When Cr3CoTe6 (space group P-31m) is calculated with r2SCAN with spin-orbit coupling, self-consistent, the magnetic anisotropy constant K (r²SCAN, self-consistent) is 2.09 MJ/m³ and the MAE per magnetic atom (r2SCAN, self-consistent) is 0.801 meV.